According to r²SCAN, YPtIn$_4$ (Cmcm, no. 63) has an unscreened Drude plasma energy of 4.21 eV, a minimum unscreened plasma energy over polarizations of 3.16 eV, a lowest-energy plasmon of 12.15 eV, a −ε$_1$/ε$_2$ at 633 nm of 0.15, a percentage of solar radiation absorbed by an opaque slab of 36 % and a visible light transmittance of a 10 nm film of 16 %. At the r²SCAN level, LaYIn$_4$ (F$\bar{4}$3m, no. 216) shows an unscreened Drude plasma energy of 3.35 eV, a lowest-energy plasmon of 11.94 eV, a −ε$_1$/ε$_2$ at 633 nm of 0.07, a percentage of solar radiation absorbed by an opaque slab of 39 %, a visible light transmittance of a 10 nm film of 19 % and a mean imaginary part of the interband dielectric function from 800 to 2500 nm of 41. At the r²SCAN level, Mg3Ni4As4 (Immm) shows an unscreened Drude plasma energy of 3.64 eV, a minimum unscreened plasma energy over polarizations of 2.63 eV, a lowest-energy plasmon of 17.96 eV, a percentage of solar radiation absorbed by an opaque slab of 51 %, a visible light transmittance of a 10 nm film of 31 % and a spectral extent of optical hyperbolicity of 0.00 eV. At the r²SCAN level, Pd5ZnAl2 (Pbam) shows an unscreened Drude plasma energy of 3.92 eV, a minimum unscreened plasma energy over polarizations of 3.52 eV, a lowest-energy plasmon of 15.15 eV, a −ε$_1$/ε$_2$ at 633 nm of 0.52, a percentage of solar radiation absorbed by an opaque slab of 36 % and a visible light transmittance of a 10 nm film of 24 %. According to r²SCAN, Ca$_2$PtP$_2$ (C2/m, no. 12) has an unscreened Drude plasma energy of 2.99 eV, a minimum unscreened plasma energy over polarizations of 0.99 eV, a lowest-energy plasmon of 15.78 eV, a percentage of solar radiation absorbed by an opaque slab of 59 %, a visible light transmittance of a 10 nm film of 43 % and a spectral extent of optical hyperbolicity of 0.50 eV. According to r²SCAN, Heusler Ni$_2$FeGa has an unscreened Drude plasma energy of 6.43 eV, a lowest-energy plasmon of 15.42 eV, a percentage of solar radiation absorbed by an opaque slab of 39 %, a visible light transmittance of a 10 nm film of 20 % and a mean imaginary part of the interband dielectric function from 800 to 2500 nm of 10. At the r²SCAN level, NiPd3Ga2 (Ibam) shows an unscreened Drude plasma energy of 5.56 eV, a minimum unscreened plasma energy over polarizations of 5.43 eV, a −ε$_1$/ε$_2$ at 633 nm of 0.17, a percentage of solar radiation absorbed by an opaque slab of 41 %, a visible light transmittance of a 10 nm film of 29 % and a spectral extent of optical hyperbolicity of 0.00 eV. At the r²SCAN level, HfPdAg (C2/m, no. 12) shows an unscreened Drude plasma energy of 4.24 eV, a minimum unscreened plasma energy over polarizations of 3.92 eV, a lowest-energy plasmon of 11.33 eV, a percentage of solar radiation absorbed by an opaque slab of 54 %, a visible light transmittance of a 10 nm film of 27 % and a spectral extent of optical hyperbolicity of 0.00 eV. At the r²SCAN level, HfZrPd$_2$Cu$_2$Al$_2$ (P$\bar{4}$m2, no. 115) shows an unscreened Drude plasma energy of 3.99 eV, a lowest-energy plasmon of 15.13 eV, a −ε$_1$/ε$_2$ at 633 nm of 0.17, a percentage of solar radiation absorbed by an opaque slab of 48 %, a visible light transmittance of a 10 nm film of 38 % and a spectral extent of optical hyperbolicity of 0.00 eV. According to r²SCAN, ZrTi2PdN (P4/mmm) has an unscreened Drude plasma energy of 3.42 eV, a minimum unscreened plasma energy over polarizations of 3.37 eV, a lowest-energy plasmon of 13.51 eV, a percentage of solar radiation absorbed by an opaque slab of 46 %, a visible light transmittance of a 10 nm film of 25 % and a spectral extent of optical hyperbolicity of 0.00 eV. At the r²SCAN level, Ti$_3$NbPd$_2$ (P4/mmm, no. 123) shows an unscreened Drude plasma energy of 4.40 eV, a minimum unscreened plasma energy over polarizations of 3.56 eV, a lowest-energy plasmon of 11.37 eV, a −ε$_1$/ε$_2$ at 633 nm of 0.45, a percentage of solar radiation absorbed by an opaque slab of 37 % and a visible light transmittance of a 10 nm film of 28 %. At the r²SCAN level, Pt₃CuB (C2/m) shows an unscreened Drude plasma energy of 5.48 eV, a minimum unscreened plasma energy over polarizations of 5.05 eV, a lowest-energy plasmon of 20.87 eV, a −ε$_1$/ε$_2$ at 633 nm of 0.53, a percentage of solar radiation absorbed by an opaque slab of 34 % and a visible light transmittance of a 10 nm film of 30 %. According to r²SCAN, Mg5In2Sn2 (C2/m) has an unscreened Drude plasma energy of 5.61 eV, a minimum unscreened plasma energy over polarizations of 4.77 eV, a lowest-energy plasmon of 12.02 eV, a −ε$_1$/ε$_2$ at 633 nm of 0.57, a percentage of solar radiation absorbed by an opaque slab of 26 % and a visible light transmittance of a 10 nm film of 14 %. At the r²SCAN level, Ag$_4$Ga (Fdd2, no. 43) shows an unscreened Drude plasma energy of 6.25 eV, a minimum unscreened plasma energy over polarizations of 5.84 eV, a −ε$_1$/ε$_2$ at 633 nm of 1.1, a percentage of solar radiation absorbed by an opaque slab of 22 %, a visible light transmittance of a 10 nm film of 27 % and a spectral extent of optical hyperbolicity of 0.00 eV. At the r²SCAN level, La$_2$RhPt$_3$Sn$_4$ (P$\bar{4}$m2, no. 115) shows an unscreened Drude plasma energy of 3.86 eV, a minimum unscreened plasma energy over polarizations of 1.98 eV, a lowest-energy plasmon of 12.46 eV, a −ε$_1$/ε$_2$ at 633 nm of 0.05, a percentage of solar radiation absorbed by an opaque slab of 44 % and a visible light transmittance of a 10 nm film of 32 %. At the r²SCAN level, ScPd$_2$In$_3$ (Pmc2$_1$, no. 26) shows an unscreened Drude plasma energy of 3.61 eV, a minimum unscreened plasma energy over polarizations of 2.03 eV, a lowest-energy plasmon of 12.13 eV, a −ε$_1$/ε$_2$ at 633 nm of 0.34, a percentage of solar radiation absorbed by an opaque slab of 35 % and a visible light transmittance of a 10 nm film of 19 %.